First-principles data

NbRuSi (No. 187) | PET-OMat-S (machine-learned potential) | unit-cell volume (Z = 1): 45.13 Å³
Sc5GeSe5 (C2/m) | PET-OMAD-S (machine-learned potential) | unit-cell volume: 469.8 Å³ | number of atoms in the cell: 22 | volume per atom: 21.35 Å³
B₄Ga₂MgO₁₂Si (No. 148) | DFT (r2SCAN) | unit-cell volume (hexagonal axes): 510.6 Å³ | number of formula units Z: 3
BaHIS (No. 186) | MS0 | unit-cell volume (Z = 2): 275.6 Å³
Al₃As₃InP (No. 6) | PBE+D3(BJ) | unit-cell volume: 187.6 Å³ | number of formula units Z: 1
CaNi (No. 62) | DFT (r2SCAN) | unit-cell volume (Z = 4): 174.9 Å³
colquiriite-type lithium strontium hexafluoroaluminate | HSE06+D3 | unit-cell volume: 224.6 Å³ | number of formula units Z: 2
HfN₄TaZr₂ (No. 99) | MACE-MPA-0 (machine-learned potential) | unit-cell volume: 94.24 Å³ | number of atoms in the cell: 8
CrO₁₆SrZr₇ (No. 1) | r2SCAN0 | unit-cell volume: 313.0 Å³ | number of formula units Z: 1
Ag₂La₄MgZn (No. 166) | hybrid DFT (HSE06) | unit-cell volume (hexagonal axes): 692.6 Å³ | number of atoms in the cell: 24 | volume per atom: 28.86 Å³
Al₃Au₄Y₂ (No. 64) | DFT (r2SCAN) | unit-cell volume: 689.8 Å³ | number of atoms in the cell: 36 | volume per atom: 19.16 Å³
CuAlBr4 (Cmmm) | PBE+D3(BJ) | unit-cell volume (12 atoms): 294.3 Å³